Calculated properties

We ran DD-RSH-CAM on substitutional C on the N site in alpha-triphosphorus pentanitride (C2/c) (8f lattice site located at 0.14, 0.36, 0.9) and found that its transition level ε(+/0) measured from the VBM is 0.15 eV, its transition level ε(+/0) measured down from the CBM is 6.27 eV, its transition level ε(0/-) measured from the VBM is 2.41 eV and its transition level ε(0/-) measured down from the CBM is 4.01 eV.
When N on O's site in rutile SnO2 (P42/mnm) is calculated with r2SCAN with HSE06 band edges (remark: further charges may be stable), the transition level ε(0/-) measured from the VBM is 2.54 eV and the transition level ε(0/-) measured down from the CBM is 0.30 eV.
When a Mg vacancy in magnesium germanium nitride (I-42d) is calculated with HSE06 (remark: further charges may be stable), the transition level ε(4+/2+) measured from the VBM is 0.35 eV, the transition level ε(4+/2+) measured down from the CBM is 3.60 eV, the transition level ε(2+/0) measured from the VBM is 0.67 eV, the transition level ε(2+/0) measured down from the CBM is 3.29 eV, the transition level ε(0/-) measured from the VBM is 1.47 eV and the transition level ε(0/-) measured down from the CBM is 2.49 eV.
When a complex of substitutional B on the Si site and substitutional P on the Si site in α-quartz silica (P3221) is calculated with r2SCAN, the transition level ε(+/0) measured from the VBM is 0.12 eV.
When substitutional P on the Si site in wurtz-stannite Cu2HgSiSe4 is calculated with r2SCAN with HSE06 band edges, the transition level ε(+/0) measured from the VBM is 1.02 eV and the transition level ε(+/0) measured down from the CBM is 0.02 eV.
We ran HSE06 on O vacancy in CdZn4O5 (I-4m2) (site 4f at 0 0.5 0.06) (remark: further charges may be stable) and found that its transition level ε(2+/0) measured from the VBM is 0.97 eV and its transition level ε(2+/0) measured down from the CBM is 0.92 eV.
When an O vacancy in magnesium orthogermanate (Imma) (Wyckoff position 8i (0.22, 0.25, 0.0)) is calculated with DD-RSH-CAM, the transition level ε(2+/+) measured from the VBM is 4.84 eV, the transition level ε(2+/+) measured down from the CBM is 2.07 eV, the transition level ε(+/0) measured from the VBM is 4.89 eV, the transition level ε(+/0) measured down from the CBM is 2.03 eV, the transition level ε(0/-) measured from the VBM is 6.63 eV and the transition level ε(0/-) measured down from the CBM is 0.28 eV.
We ran r2SCAN with HSE06 band edges on a Ba vacancy in podlesnoite (BaCa2(CO3)2F2) (remark: further charges may be stable) and found that its transition level ε(-/2-) measured from the VBM is 2.22 eV and its transition level ε(-/2-) measured down from the CBM is 4.56 eV.